1. Sb2 Se2 Te1 (R-3m, No. 166), point defect Cd_Sb, 1 out of 14: r²SCAN+rVV10 lattice constant a 4.100 Å, length of lattice vector c 29.43 Å, average bond length at the dopant site (6 nearest neighbors) 2.983 Å, ΔV_atom/V_atom -1.062 %
2. L12 Mn₃Ir: optB86b-vdW lattice constant a 3.654 Å [lab value: a = 3.794 Å (γ', ordered Cu3Au type)]
3. Al1 Co2 Mn1 (Fm-3m, No. 225): r2SCAN lattice constant a 5.661 Å, D_calc 7.313 g cm⁻³, ⟨d_NN⟩ 2.451 Å [lab value: a = 5.756 Å (bulk)]
4. scandium tantalate (Cmmm, No. 65), uniaxial strain ε = -2% along [010]: PBEsol lattice constant a 6.656 Å, length of lattice vector b 6.715 Å, length of lattice vector c 3.131 Å, D_calc 6.881 g cm⁻³, ⟨d_NN⟩ 1.995 Å, distance from scandium to the closest atom in its first coordination shell 2.082 Å
5. Bi1 Ge1 Se2 Y4 (Imma, No. 74), at 1 gigapascals: r2SCAN lattice constant a 8.371 Å, length of lattice vector b 8.401 Å, length of lattice vector c 11.87 Å, D_calc 6.329 g cm⁻³, ⟨d_NN⟩ 2.924 Å, distance from selenium to the closest atom in its first coordination shell 2.912 Å
6. ordered Ta₀.₅Nb₀.₅C (P-3m1, No. 164): r2SCAN lattice constant a 3.698 Å, length of lattice vector c 8.862 Å, D_calc 9.427 g cm⁻³, ⟨d_NN⟩ 2.135 Å, distance from carbon to the closest atom in its first coordination shell 2.135 Å, longest C bond length in the first coordination shell 2.230 Å
7. scheelite-type scandium vanadate (I4₁/a, No. 88), +1.5% (001) biaxial strain: r2SCAN lattice constant a 4.924 Å, length of lattice vector c 10.47 Å, D_calc 4.181 g cm⁻³, ⟨d_NN⟩ 1.816 Å, distance from vanadium to the closest atom in its first coordination shell 1.732 Å, longest V bond length in the first coordination shell 1.732 Å [lab value: unstrained ScVO4 (I41/amd): density = 3600 kg/m³]
8. zinc-blende boron antimonide: r2SCAN lattice constant a 5.250 Å